| formula | space group | case | functional | remark | calculated band gap [eV] |
|---|---|---|---|---|---|
| Cl1 H2 O2 Tm1 | Pnma, #62 | - | DFT-HSE06 | 4f levels left out | 6.31 |
| lanthanum platinum germanide (La2PtGe3) | Imm2, #44 | - | DFT-HSE06 | - | 0.00 |
| Cl8 Mo2 N1 | P2/c, #13 | - | DFT-HSE06 | - | 1.45 |
| As4 B1 Ga2 In1 | P-4m2, #115 | - | DFT-HSE06 | - | 0.95 |
| C10H11BrO3 | Cc, #9 | - | DFT-HSE06 | - | 4.85 |
| Nb4AlGeC2 | P-6m2 | (11-20) surface, 7.9 Å film | DFT-HSE06 | - | 0.00 |
| lanthanum gallium tantalum oxide (La6Ga11TaO28) | C2, #5 | - | DFT-HSE06 | - | 5.32 |
| HfPtCu4 | F-43m | - | DFT-HSE06 | - | 0.00 |